Calculated properties

Pd₂MgTb₂ (No. 127) by r2SCAN → average Tb Bader charge 1.45 e, average Mg Bader charge 1.03 e, average Pd Bader charge -1.97 e